When monoclinic Rh₂Se₃ [#11] (temperature: 300) is calculated with Boltzmann equation in PET-MAD, on a structure that the potential relaxed and DFT didn't, the isotropic average of the lattice thermal conductivity κ_l at room temperature from MLP-based BTE calculations is 3.37 W/mK, the lattice contribution to the thermal conductivity at room temperature, maximum over all directions (Boltzmann transport, machine-learnt potential) is 5.80 W/mK, the MLIP-BTE phonon thermal conductivity at room temperature, minimised over all directions is 1.73 W/mK, the ratio of maximum to minimum directional lattice thermal conductivity at room temperature from the Boltzmann transport equation with a machine learning interatomic potential is 3.36, the κ_L,avg (300 K, isotopically pure, BTE, MLIP) is 3.40 W/mK and the MLIP-predicted mean relative line width of the phonon modes at room temperature from the Peierls-Boltzmann equation is 1.6 %.

We ran DFT-r2SCAN on tetragonal CmTlPb₂Po₄ [#139] and found that its crystallographic density D_x is 9.48 g cm⁻³, its energy relative to competing phases is 42 meV/atom and its E_coh is 3.13 eV atom⁻¹.

When Ga3AlP4 [P-4m2] is calculated with PET-OMAD-S (machine-learned potential), the volume is 20 A^3/atom.

When tetragonal BPSe₄ [#82] is calculated with PET-OMAD-S (machine-learned potential), the elastic stiffness c44 is 27.16 GPa, the polycrystalline Poisson's ratio ν (Hill average) is 0.248, the isotropic aggregate V_P is 3.385 km/s, the speed of sound (shear waves, polycrystal) is 1.960 km/s and the Debye temperature Θ_D from the average sound velocity is 230.5 K.

When D8m Mo₅Si₃ is calculated with DFT-r2SCAN, the E_form is -0.4 eV atom⁻¹. When it is measured, the formation enthalpy is -310.2 kJ/mol (298 K).

When trigonal NiPdSb₂ [#164] is calculated with DFT-r2SCAN, the hyperbolic bandwidth is 0.00 eV, the C* is 12, the L* is 83, the CIE a* is 1, the colour coordinate b* is 12 and the smallest principal plasma frequency ħω_p is 4.67 eV.

When cubic LiAuTe [#216] is calculated with r²SCAN+rVV10, the crystallographic density D_x is 8.10 g cm⁻³, the energy relative to competing phases is 135 meV/atom, the E_coh is 3.13 eV atom⁻¹ and the total density of states (TDOS) at E_F is 0.00 per eV per atom.

We ran vdW-DF-C09 on trigonal PbSiCSn [#156] (remark: doubtful: it includes the strain energy of another functional's geometry) and found that its E_form is 0.4 eV atom⁻¹.

We ran r²SCAN, with polar phonons by Feynman's polaron on orthorhombic Ca₂ZnP₂ [#59] and found that its large-polaron mass m_pol (electrons) is 0.353 m0.

We ran r²SCAN+rVV10 on orthorhombic KLi₆I₇ [#36] and found that its low-frequency dielectric constant is 5.

We ran DFT-r2SCAN on LaC [I4/mmm] and found that its max. atomic moment is 0.66 Bohr magnetons, its magnetization is 0.27 T, its absolute DOS spin polarization at E_F is 63 % and its ferromagnetic stabilization energy relative to the lowest competing magnetic order is 5.5 meV per magnetic atom.

We ran DFT-r2SCAN on TiNbC [R3m] and found that its volume is 14 A^3/atom.

We ran DFT-r2SCAN on monoclinic LaB₂N₃ [#8] (temperature: 300) and found that its lattice thermal conductivity along the most conductive direction at room temperature (BTE, r2SCAN) is 28.19 W/mK, its directionally averaged lattice thermal conductivity κ_l at room temperature for a monoisotopic composition (Peierls–Boltzmann equation, r2SCAN) is 24.91 W/mK, its proportion of heat-carrying phonon scattering due to four-phonon interactions in an r2SCAN BTE calculation at room temperature is 7 % and its cutoff MFP giving half of the total lattice thermal conductivity at room temperature by the BTE with the r2SCAN meta-GGA is 46.1 nm.

We ran DFT-HSE06 on Ag2PtCl6 [P-31m] and found that its theoretical minimum direct energy gap is 2.18 eV.

We ran EAM (force field) on TiWMoNi [F-43m] and found that its volume is 15 A^3/atom.

We ran DFT-r2SCAN on hexagonal Rh₃In₂Pb [#191] and found that its net magnetization is 0.0 μB/atom.